First-principles data

r2SCAN+U predicts that monoclinic CoFeF4 (P21/c, no. 14) (300 K) has a third-order force as a percentage of the second-order force for classical thermal displacements of 23, a percent of heat-carrying phonon scattering due to four-phonon processes of 13 and a coherence contribution to lattice thermal conductivity in percent of 7. r2SCAN+rVV10 predicts that rhombohedral K4HgSb2 (R-3m, no. 166) (300 K) has a third-order force as a percentage of the second-order force for classical thermal displacements of 29, a percent of heat-carrying phonon scattering due to four-phonon processes of 15 and a coherence contribution to lattice thermal conductivity in percent of 9. r2SCAN gives MgAl10O16 (R3m) (at 300 K) a third-order force as a percentage of the second-order force for classical thermal displacements of 11, a percent of heat-carrying phonon scattering due to four-phonon processes of 2 and a coherence contribution to lattice thermal conductivity in percent of 6. r2SCAN gives novgorodovaite (Ca2(C2O4)Cl2·2H2O) (300 K) a third-order force as a percentage of the second-order force for classical thermal displacements of 15. r2SCAN predicts that monoclinic BaZrGe2O7 (C2, no. 5) (600 K) has a third-order force as a percentage of the second-order force for classical thermal displacements of 22, a percent of heat-carrying phonon scattering due to four-phonon processes of 14 and a coherence contribution to lattice thermal conductivity in percent of 24. r2SCAN+U predicts that tetragonal spinel CoMn2O4 (300 K) has a third-order force as a percentage of the second-order force for classical thermal displacements of 17, a percent of heat-carrying phonon scattering due to four-phonon processes of 5 and a coherence contribution to lattice thermal conductivity in percent of 2. r2SCAN gives rhombohedral PdPtF6 (R-3, no. 148) (600 K) a third-order force as a percentage of the second-order force for classical thermal displacements of 25, a percent of heat-carrying phonon scattering due to four-phonon processes of 21 and a coherence contribution to lattice thermal conductivity in percent of 9. r2SCAN gives K4Be3O5 (C2/c) (at 300 K) a third-order force as a percentage of the second-order force for classical thermal displacements of 17, a percent of heat-carrying phonon scattering due to four-phonon processes of 17 and a coherence contribution to lattice thermal conductivity in percent of 28.